DFT results

r²SCAN gives LiBF4 (space group P21) a unit-cell volume (36 atoms) of 375.1 Å³. PET-OMAD-S (machine-learned potential) gives Cu3Ga (space group P63/mmc) a unit cell volume (Z = 2) of 96.08 Å³. r²SCAN predicts that GdAu (space group Cmcm) has a unit-cell volume of 195.8 Å³ and a number of formula units Z of 4. PBE predicts that CaPd2As2 (space group I4/mmm) has a cell volume V (Z = 2) of 194.7 Å³ and a volume per atom of 19.47 Å³. rev-vdW-DF2 predicts that GeBi3SbTe7 (space group P3m1) has a unit-cell volume (12 atoms) of 394.9 Å³. LDA gives Al2Se2Te (space group R3m) a volume of the conventional unit cell (hexagonal axes) of 338.6 Å³ and a number of formula units Z of 3. r2SCAN+SOC gives Y2Ag3Pt3P2 (space group Fmm2) a unit cell volume of 736.8 Å³, a number of atoms in the cell of 40 and a volume per atom of 18.42 Å³. r²SCAN gives KNa2TlBrCl3 (space group Pm) a conventional cell volume of 223.9 Å³ and a number of atoms in the cell of 8. r²SCAN predicts that Ca3Ru (space group R-3m) has a cell volume V (hexagonal axes, Z = 6) of 858.2 Å³ and a volume per atom of 35.76 Å³. PET-OMat-S (machine-learned potential) predicts that PtNiGeSi (space group P21) has a volume of the unit cell of 115.3 Å³, a number of atoms in the cell of 8 and a volume per atom of 14.42 Å³. r²SCAN gives TaMo2Fe9 (space group R-3m) a cell volume (hexagonal axes, Z = 3) of 466.9 Å³. PBE gives La2Au2InSb (space group I-42d) a volume of the unit cell (24 atoms) of 692.2 Å³ and a volume per atom of 28.84 Å³. EAM (force field) predicts that CuAl4 (space group R-3m) has a volume of the conventional unit cell (hexagonal axes) of 221.7 Å³, a number of atoms in the cell of 15 and a volume per atom of 14.78 Å³. r²SCAN gives Zn2BeO3 (space group Imm2) a volume of the conventional unit cell (12 atoms) of 119.3 Å³. r2SCAN+U gives LiFe2(PO4)3 (space group R-3) a unit cell volume (hexagonal axes, 108 atoms) of 1292 Å³. MACE-MPA-0 (machine-learned potential) predicts that BiSb5Te8 (space group Immm) has a volume of the conventional unit cell of 965.6 Å³ and a number of formula units Z of 2. PBE gives YLuAl2O6 (space group I-42m) a unit cell volume of 204.2 Å³ and a number of atoms in the cell of 20. r2SCAN+D3(BJ) gives HfTiSn2S8 (space group P3m1) a conventional cell volume (12 atoms) of 262.2 Å³ and a volume per atom of 21.85 Å³. r2SCAN+U+rVV10 predicts that RbNaFe2I8 (space group P-3) has a unit-cell volume of 484.7 Å³ and a number of formula units Z of 1. PET-MAD-S 1.6 (machine-learned potential) predicts that InAl2N3 (space group P-3m1) has a cell volume of 58.03 Å³ and a number of atoms in the cell of 6. SevenNet-l3i5 (machine-learned potential) predicts that W3ReO12 (space group I4mm) (remark: doubtful) has a unit cell volume (Z = 2) of 454.9 Å³. LDA gives CClN (space group Imm2) a volume of the conventional unit cell of 116.0 Å³ and a number of atoms in the cell of 6. r²SCAN predicts that Fe4Co (space group I4/mmm) has a conventional cell volume (Z = 2) of 115.4 Å³ and a volume per atom of 11.54 Å³. PBEsol predicts that GaAl3As2P2 (space group Pm) has a unit cell volume (8 atoms) of 172.7 Å³ and a volume per atom of 21.58 Å³. PBEsol predicts that Pt2Co2SiPd3 (space group Pm) has a unit-cell volume of 107.7 Å³, a number of formula units Z of 1 and a volume per atom of 13.47 Å³. r²SCAN predicts that ZnGa8As9 (space group I-4m2) has a volume of the unit cell of 815.4 Å³ and a number of formula units Z of 2. PET-OMat-S (machine-learned potential) gives ordered PbSe0.8Te0.2 (space group I4/m) a unit cell volume of 622.1 Å³ and a number of atoms in the cell of 20. PBEsol predicts that Tl3NbO4 (space group I-42m) has a conventional cell volume of 352.9 Å³ and a number of atoms in the cell of 16. r²SCAN gives CsNaRe2O8 (space group P-3m1) a cell volume V of 254.5 Å³ and a number of atoms in the cell of 12. r2SCAN+rVV10 predicts that InGa3S5 (space group R32) has a conventional cell volume (hexagonal axes, 108 atoms) of 2510 Å³. PBEsol gives CuFe2Co2Ni7 (space group P-4m2) a volume of the conventional unit cell (Z = 1) of 126.9 Å³ and a volume per atom of 10.57 Å³. r²SCAN gives Re3MnIr4 (space group Pmm2) a unit cell volume of 112.8 Å³ and a number of formula units Z of 1.